Calculated properties

La4Bi3Te [I4/mmm, No. 139] was studied in DFT-r2SCAN, where its phonon-limited resistivity at room temperature along the most conductive direction (r2SCAN) equals 29.56 micro-ohm cm.
LaInTe [P4/nmm, No. 129] was studied in DFT-r2SCAN, where its phonon-limited resistivity at room temperature along the most conductive direction (r2SCAN) equals 57.70 micro-ohm cm, its resistivity anisotropy ρ_max/ρ_min (r2SCAN) equals 1.39, its r2SCAN electron-phonon resistivity at 77 K in the Ziman approximation equals 14.71 micro-ohm cm, its r2SCAN phonon-limited TCR at room temperature equals 0.339 % per K, its τ_Drude (300 K, r2SCAN) equals 3.3 fs and its unscreened plasma frequency ω_p from the r²SCAN functional equals 4.85 eV.